PBE0 gives the vacancy-H pair (Vac_Hf–Hᵢ) in baddeleyite-type HfO₂ (remark: the host may rearrange around v_Hf–H_i(0)) a (0/-) thermodynamic transition level above the valence band edge of 2.12 eV.

r²SCAN predicts that Cu₃Nb (Pmmn) has a plasma energy of 3.25 eV, a Fermi velocity vF (rms) of 4.27 ×10⁵ m/s, an electrical resistivity times electron MFP of 20.6 ×10⁻¹⁶ Ω m², a plasma frequency along the direction where it is lowest of 2.49 eV, a maximum plasma frequency of 3.86 eV and a ρλ along the most favorable axis of 15.2 ×10⁻¹⁶ Ω m².